DFT results

## tetragonal SrAgGa$_2$Al (I$\bar{4}$m2)
r2SCAN meta-GGA results
Sr 4d partial density of states at the Fermi level per eV per Sr atom: 0.32
Ag 4d partial density of states at the Fermi level per eV per Ag atom: 0.069
Ga 4s partial density of states at the Fermi level per eV per Ga atom: 0.028
Ga 4p partial density of states at the Fermi level per eV per Ga atom: 0.41
Al 3p partial density of states at the Fermi level per eV per Al atom: 0.21

## Sr3Ag3Al2 (Pnma)
r2SCAN meta-GGA results
Sr 4d partial density of states at the Fermi level per eV per Sr atom: 0.59
Ag 4d partial density of states at the Fermi level per eV per Ag atom: 0.052
Al 3p partial density of states at the Fermi level per eV per Al atom: 0.78

## orthorhombic Ag$_4$Au$_8$Sb (Pmm2)
r2SCAN meta-GGA results
Ag 4d partial density of states at the Fermi level per eV per Ag atom: 0.048
Au 5d partial density of states at the Fermi level per eV per Au atom: 0.074
Sb 5s partial density of states at the Fermi level per eV per Sb atom: 0.076
Sb 5p partial density of states at the Fermi level per eV per Sb atom: 0.61

## rhombohedral Rb$_2$NiRh$_3$F$_{12}$ (R$\bar{3}$m)
r2SCAN+U results
Ni 3d partial density of states at the Fermi level per eV per Ni atom: 0.011
Rh 4d partial density of states at the Fermi level per eV per Rh atom: 1.17
F 2p partial density of states at the Fermi level per eV per F atom: 0.086

## tetragonal Ti$_2$Mn$_2$Ir$_2$GaGe (P$\bar{4}$m2)
r2SCAN meta-GGA results
Ti 3d partial density of states at the Fermi level per eV per Ti atom: 0.95
Mn 3d partial density of states at the Fermi level per eV per Mn atom: 1.04
Ir 5d partial density of states at the Fermi level per eV per Ir atom: 0.33
Ga 4s partial density of states at the Fermi level per eV per Ga atom: 0.048
Ga 4p partial density of states at the Fermi level per eV per Ga atom: 0.092
Ge 4s partial density of states at the Fermi level per eV per Ge atom: 0.060

## tetragonal Y$_2$Ir$_4$Ga$_3$Ge (P$\bar{4}$m2)
r2SCAN meta-GGA results
Y 4d partial density of states at the Fermi level per eV per Y atom: 0.59
Ir 5d partial density of states at the Fermi level per eV per Ir atom: 0.40
Ga 4s partial density of states at the Fermi level per eV per Ga atom: 0.042
Ga 4p partial density of states at the Fermi level per eV per Ga atom: 0.31
Ge 4s partial density of states at the Fermi level per eV per Ge atom: 0.032
Ge 4p partial density of states at the Fermi level per eV per Ge atom: 0.52

## tetragonal Ca$_2$MgRh$_4$Ga$_3$ (P$\bar{4}$m2)
r2SCAN meta-GGA results
Ca 3d partial density of states at the Fermi level per eV per Ca atom: 0.15
Rh 4d partial density of states at the Fermi level per eV per Rh atom: 0.31
Ga 4s partial density of states at the Fermi level per eV per Ga atom: 0.056
Ga 4p partial density of states at the Fermi level per eV per Ga atom: 0.31

## Sc4OsCd3 (P4/mmm)
r2SCAN meta-GGA results
Sc 3d partial density of states at the Fermi level per eV per Sc atom: 0.92
Os 5d partial density of states at the Fermi level per eV per Os atom: 0.19
Cd 4d partial density of states at the Fermi level per eV per Cd atom: 0.016

## LaYRh2In4 (Amm2)
r2SCAN meta-GGA results
La 5d partial density of states at the Fermi level per eV per La atom: 0.50
La 4f partial density of states at the Fermi level per eV per La atom: 0.065
Y 4d partial density of states at the Fermi level per eV per Y atom: 0.58
Rh 4d partial density of states at the Fermi level per eV per Rh atom: 0.31
In 5s partial density of states at the Fermi level per eV per In atom: 0.048
In 5p partial density of states at the Fermi level per eV per In atom: 0.32

## Hf2NbZn6 (P6/mmm)
r2SCAN meta-GGA results
Hf 5d partial density of states at the Fermi level per eV per Hf atom: 1.49
Nb 4d partial density of states at the Fermi level per eV per Nb atom: 1.17
Zn 3d partial density of states at the Fermi level per eV per Zn atom: 0.023

## La6SnSb2Te3 (C2/m)
r2SCAN+rVV10 results
Te 5s partial density of states at the Fermi level per eV per Te atom: 0.002
Te 5p partial density of states at the Fermi level per eV per Te atom: 0.058

## tetragonal La$_2$Ir$_4$Sn$_3$Ge (P$\bar{4}$m2)
r2SCAN meta-GGA results
La 5d partial density of states at the Fermi level per eV per La atom: 0.70
La 4f partial density of states at the Fermi level per eV per La atom: 0.084
Ir 5d partial density of states at the Fermi level per eV per Ir atom: 0.45
Sn 5s partial density of states at the Fermi level per eV per Sn atom: 0.047
Sn 5p partial density of states at the Fermi level per eV per Sn atom: 0.32
Ge 4s partial density of states at the Fermi level per eV per Ge atom: 0.023

## Ti4PdSi (P4/mcc)
r2SCAN meta-GGA results
Ti 3d partial density of states at the Fermi level per eV per Ti atom: 0.78
Pd 4d partial density of states at the Fermi level per eV per Pd atom: 0.13
Si 3p partial density of states at the Fermi level per eV per Si atom: 0.085

## Zr2V4Ga3C3 (C2/c)
r2SCAN meta-GGA results
Zr 4d partial density of states at the Fermi level per eV per Zr atom: 0.39
V 3d partial density of states at the Fermi level per eV per V atom: 0.99
Ga 4s partial density of states at the Fermi level per eV per Ga atom: 0.024
Ga 4p partial density of states at the Fermi level per eV per Ga atom: 0.10
C 2p partial density of states at the Fermi level per eV per C atom: 0.062

## tetragonal La$_2$Cu$_4$Ga$_3$Si (P$\bar{4}$m2)
r2SCAN meta-GGA results
La 5d partial density of states at the Fermi level per eV per La atom: 0.88
La 4f partial density of states at the Fermi level per eV per La atom: 0.082
Cu 3d partial density of states at the Fermi level per eV per Cu atom: 0.13
Ga 4s partial density of states at the Fermi level per eV per Ga atom: 0.042
Ga 4p partial density of states at the Fermi level per eV per Ga atom: 0.52
Si 3p partial density of states at the Fermi level per eV per Si atom: 0.26

## cubic V$_6$MnSi (Pm$\bar{3}$)
r2SCAN meta-GGA results
V 3d partial density of states at the Fermi level per eV per V atom: 0.66
Mn 3d partial density of states at the Fermi level per eV per Mn atom: 0.82
Si 3p partial density of states at the Fermi level per eV per Si atom: 0.086

## orthorhombic La$_5$RuIn$_2$ (Pbam)
r2SCAN meta-GGA results
La 5d partial density of states at the Fermi level per eV per La atom: 0.91
La 4f partial density of states at the Fermi level per eV per La atom: 0.082
Ru 4d partial density of states at the Fermi level per eV per Ru atom: 0.29
In 5s partial density of states at the Fermi level per eV per In atom: 0.011
In 5p partial density of states at the Fermi level per eV per In atom: 0.65

## tetragonal V$_3$Mo$_2$Rh (P4/mmm)
r2SCAN meta-GGA results
V 3d partial density of states at the Fermi level per eV per V atom: 0.73
Mo 4d partial density of states at the Fermi level per eV per Mo atom: 0.42
Rh 4d partial density of states at the Fermi level per eV per Rh atom: 0.75

## orthorhombic Hf$_3$Zr$_2$ (Cmcm)
r2SCAN meta-GGA results
Hf 5d partial density of states at the Fermi level per eV per Hf atom: 0.58
Zr 4d partial density of states at the Fermi level per eV per Zr atom: 0.63

## orthorhombic Hf$_3$Ni$_6$P$_5$ (Pmmn)
r2SCAN meta-GGA results
Hf 5d partial density of states at the Fermi level per eV per Hf atom: 0.51
Ni 3d partial density of states at the Fermi level per eV per Ni atom: 0.42
P 3p partial density of states at the Fermi level per eV per P atom: 0.20

## triclinic ZnGa$_3$Al (P$\bar{1}$)
r2SCAN meta-GGA results
Zn 3d partial density of states at the Fermi level per eV per Zn atom: 0.012
Ga 4s partial density of states at the Fermi level per eV per Ga atom: 0.097
Ga 4p partial density of states at the Fermi level per eV per Ga atom: 0.26
Al 3p partial density of states at the Fermi level per eV per Al atom: 0.19

## hexagonal MgZn$_3$Al$_3$ (P6$_3$/m)
r2SCAN meta-GGA results
Zn 3d partial density of states at the Fermi level per eV per Zn atom: 0.012
Al 3p partial density of states at the Fermi level per eV per Al atom: 0.32

## triclinic Au$_3$Ge$_2$Sb$_2$ (P$\bar{1}$)
r2SCAN meta-GGA results
Au 5d partial density of states at the Fermi level per eV per Au atom: 0.10
Ge 4s partial density of states at the Fermi level per eV per Ge atom: 0.064
Ge 4p partial density of states at the Fermi level per eV per Ge atom: 0.48
Sb 5s partial density of states at the Fermi level per eV per Sb atom: 0.044
Sb 5p partial density of states at the Fermi level per eV per Sb atom: 0.45

## tetragonal LaCoSi$_3$ (I4mm)
r2SCAN meta-GGA results
La 5d partial density of states at the Fermi level per eV per La atom: 0.22
La 4f partial density of states at the Fermi level per eV per La atom: 0.11
Co 3d partial density of states at the Fermi level per eV per Co atom: 0.54
Si 3p partial density of states at the Fermi level per eV per Si atom: 0.23

## A15 V$_3$Rh
r2SCAN meta-GGA results
V 3d partial density of states at the Fermi level per eV per V atom: 0.53
Rh 4d partial density of states at the Fermi level per eV per Rh atom: 0.23

## tetragonal Fe$_3$Pt$_2$ (I4/mmm)
r2SCAN meta-GGA results
Fe 3d partial density of states at the Fermi level per eV per Fe atom: 0.63
Pt 5d partial density of states at the Fermi level per eV per Pt atom: 0.18

## Sc2MgAu (P4/mmm)
r2SCAN meta-GGA results
Sc 3d partial density of states at the Fermi level per eV per Sc atom: 1.12
Au 5d partial density of states at the Fermi level per eV per Au atom: 0.089

## orthorhombic Ti$_2$Nb (Pmmn)
r2SCAN meta-GGA results
Ti 3d partial density of states at the Fermi level per eV per Ti atom: 0.83
Nb 4d partial density of states at the Fermi level per eV per Nb atom: 0.76

## monoclinic ZrAg$_9$ (C2/m)
r2SCAN meta-GGA results
Zr 4d partial density of states at the Fermi level per eV per Zr atom: 1.54
Ag 4d partial density of states at the Fermi level per eV per Ag atom: 0.050

## YNiRhSi2 (I-4m2)
r2SCAN meta-GGA results
Y 4d partial density of states at the Fermi level per eV per Y atom: 0.51
Ni 3d partial density of states at the Fermi level per eV per Ni atom: 0.58
Rh 4d partial density of states at the Fermi level per eV per Rh atom: 0.52
Si 3p partial density of states at the Fermi level per eV per Si atom: 0.24

## orthorhombic Zr$_4$Ga$_3$Al (Pmm2)
r2SCAN meta-GGA results
Zr 4d partial density of states at the Fermi level per eV per Zr atom: 0.96
Ga 4s partial density of states at the Fermi level per eV per Ga atom: 0.004
Ga 4p partial density of states at the Fermi level per eV per Ga atom: 0.13
Al 3p partial density of states at the Fermi level per eV per Al atom: 0.16

## tetragonal NbRu$_3$Ga$_2$ (P4/mmm)
r2SCAN meta-GGA results
Nb 4d partial density of states at the Fermi level per eV per Nb atom: 0.23
Ru 4d partial density of states at the Fermi level per eV per Ru atom: 0.43
Ga 4s partial density of states at the Fermi level per eV per Ga atom: 0.007
Ga 4p partial density of states at the Fermi level per eV per Ga atom: 0.099